Simulation summary

## ThCu₂K₂S₄ (C2/m, #12)
HSE06 + spin-orbit coupling results
undoped Seebeck coefficient at 900 K: -204 uV/K

## Bi₄SeS₅ (C2/m, #12)
r2SCAN + spin-orbit coupling results
remark: The undoped crystal's own electrons and holes change the coefficient by 10 μV/K or more up to 10¹⁸ per cm³ at 300 K, up to 10²⁰ at 600 K and up to 10²⁰ at 900 K, and the second set's often at heavier doping and lower temperature too. Those values, of which some even have their sign reversed, hang on the gap, and on giving electrons and holes the same relaxation time. r2SCAN usually makes a gap too narrow. HSE06 gives these bands a gap of 0.44 eV
undoped Seebeck coefficient at room temperature: -348 uV/K
undoped Seebeck coefficient at 600 K: -207 uV/K
undoped Seebeck coefficient at 900 K: -162 uV/K

## Pd₃S (Cmcm, #63)
r2SCAN + spin-orbit coupling results
remark: The undoped crystal's own electrons and holes change the coefficient by 10 μV/K or more up to 10²¹ per cm³ at 300 K, up to 10²¹ at 600 K and up to 10²¹ at 900 K, and the second set's often at heavier doping and lower temperature too. Those values, of which some even have their sign reversed, hang on the overlap, and on giving electrons and holes the same relaxation time. r2SCAN can close a real gap. HSE06 gives these bands no gap
undoped Seebeck coefficient at room temperature: 1 uV/K
undoped Seebeck coefficient at 600 K: -6 uV/K
undoped Seebeck coefficient at 900 K: -14 uV/K

## PdPbF₄ (I4/mcm, #140)
r2SCAN + spin-orbit coupling results
remark: The undoped crystal's own electrons and holes change the coefficient by 10 μV/K or more up to 10¹⁹ per cm³ at 900 K, and the second set's often at heavier doping and lower temperature too. Those values, of which some even have their sign reversed, hang on the gap, and on giving electrons and holes the same relaxation time. r2SCAN usually makes a gap too narrow. HSE06 gives these bands a gap of 2.87 eV; The holes are so heavy that they may hop rather than move in bands, which the calculation assumes
Seebeck tensor component Saa at 900 K without doping: -680 uV/K
intrinsic Seebeck coefficient along the c axis at 900 K: -727 uV/K

## bismuth trisulfide (C2/m, #12)
r2SCAN + spin-orbit coupling results
remark: The undoped crystal's own electrons and holes change the coefficient by 10 μV/K or more up to 10¹⁹ per cm³ at 600 K and up to 10²⁰ at 900 K, and the second set's often at heavier doping and lower temperature too. Those values, of which some even have their sign reversed, hang on the gap, and on giving electrons and holes the same relaxation time. r2SCAN usually makes a gap too narrow. HSE06 gives these bands a gap of 0.62 eV
undoped Seebeck coefficient at room temperature: -349 uV/K
undoped Seebeck coefficient at 600 K: -200 uV/K
undoped Seebeck coefficient at 900 K: -151 uV/K

## silver metatitanate (C2/c, #15)
r2SCAN + spin-orbit coupling results
undoped Seebeck coefficient along the best-conducting direction at 900 K: -913 uV/K
undoped Seebeck coefficient along the second-best conducting direction at 900 K: -647 uV/K
thermopower S at 900 K (undoped, direction of third-highest electrical conductivity): -579 uV/K

## LiBaAs (P-6m2)
HSE06 + spin-orbit coupling results
undoped Seebeck coefficient at 900 K: -86 uV/K

## AuBiOS (C2/m, #12)
HSE06 + spin-orbit coupling results
undoped Seebeck coefficient along the best-conducting direction at room temperature: 229 uV/K
undoped Seebeck coefficient along the best-conducting direction at 600 K: 200 uV/K
undoped Seebeck coefficient along the best-conducting direction at 900 K: 182 uV/K
undoped Seebeck coefficient along the second-best conducting direction at room temperature: -203 uV/K
undoped Seebeck coefficient along the second-best conducting direction at 600 K: -169 uV/K
undoped Seebeck coefficient along the second-best conducting direction at 900 K: -156 uV/K